compound, space group, theory, remark, ΔHf [eV atom⁻¹], experiment
LiBiS2, R-3m, HSE06 hybrid DFT, -, -0.77, -
Hf₂CO, R3m, SevenNet-0 (machine-learned potential), doubtful: it relaxed to a cell whose proportions differ from the given one's by over 8%, -1.51, -
U₃BN₃, P2/m, r2SCAN meta-GGA, -, -1.15, -
ZrNI (zirconium nitride iodide), I-4m2, r2SCAN+rVV10, -, -1.60, -
PdAsP, Cc, r2SCAN meta-GGA, -, -0.39, -
PbZrF₆ (lead hexafluorozirconate), Cmme, r2SCAN meta-GGA, -, -3.53, -
YSc₂GaN₄, Cmmm, r2SCAN meta-GGA, -, -1.57, -
RbCuSe, Pmma, r2SCAN+rVV10, -, -0.78, -
Y₂MnInO₆, Pmc2₁, r2SCAN+U, -, -2.98, -
AlB₂N₂P, I-4m2, r2SCAN meta-GGA, -, -0.73, -
Tl2SbCl, P-6m2, rev-vdW-DF2, -, -0.26, -
LuPt, Fm-3m, r2SCAN meta-GGA, -, -1.17, "LuPt (Pnma): formation enthalpy = -236.8 kJ/mol, or -1.227 eV/atom (298 K, high temperature calorimetry)"